DFT results

Calculations on orthorhombic MoPt2 (Immm) with DFT (r2SCAN) yield a cell volume V of 90.65 Å³, a number of formula units Z of 2 and a volume per atom of 15.11 Å³.

Calculations on trigonal B6F6N6NiTi (P312) with r²SCAN+rVV10 yield a cell volume V (Z = 2) of 406.8 Å³.

Calculations on orthorhombic CdCo2NbP3 (Pmm2) with r²SCAN+rVV10 yield a cell volume V (Z = 1) of 107.6 Å³.

Calculations on VCrB4 (Immm) with MACE-MPA-0 (machine-learned potential) yield a cell volume V of 91.42 Å³ and a number of atoms in the cell of 12.

Calculations on orthorhombic CGeSi (Imm2) with PET-OMat-S (machine-learned potential) yield a cell volume V of 173.9 Å³ and a number of formula units Z of 4.

With DFT (PBEsol), we obtain for trigonal Mo3TaTi2 (P3m1) a cell volume V of 94.74 Å³ and a number of formula units Z of 1.

Calculations on hexagonal GaGe2Ta (P63mc) with DFT (PBE) yield a cell volume V (8 atoms) of 158.0 Å³ and a volume per atom of 19.75 Å³.

With DFT (PBEsol), we obtain for monoclinic AgAlF6Rb (C2) a cell volume V of 306.4 Å³ and a number of atoms in the cell of 18.

With DFT (PBE), we obtain for Cd2ZnTe3 (P3m1) a cell volume V of 201.9 Å³, a number of formula units Z of 1 and a volume per atom of 33.64 Å³.

With DFT (PBEsol), we obtain for hexagonal CIn2W2 (P63/mmc) a cell volume V of 163.5 Å³ and a number of atoms in the cell of 10.

Calculations on CsRb2BP2 (C2/c) with r²SCAN+rVV10 yield a cell volume V of 797.8 Å³ and a number of formula units Z of 4.

Calculations on cubic Cl6TeTl2 (Fd-3m) with r²SCAN+rVV10 yield a cell volume V (72 atoms) of 6060 Å³.

With DFT (r2SCAN), we obtain for hexagonal Cu3MgZn3 (P63/m) a cell volume V of 186.3 Å³ and a number of formula units Z of 2.

Calculations on hexagonal GaGeZn2Zr2 (P-6m2) with PET-OMAD-S (machine-learned potential) yield a cell volume V (6 atoms) of 99.99 Å³ and a volume per atom of 16.67 Å³.

Calculations on orthorhombic BaSi12Sr (Amm2) with DFT-LDA yield a cell volume V of 530.5 Å³ and a number of formula units Z of 2.

With MS-B86bl, we obtain for DyPtPb (F-43m) (remark: not the ground state) a cell volume V (Z = 4) of 302.3 Å³.